First-principles data

| Formula | Space group | Method | Formation energy [eV per atom] |
|---|---|---|---|
| orthorhombic CaPt2B2 | Fddd | PBE | -0.53 |
| rhombohedral La5Ni4P5 | R-3m | PBE | -1.24 |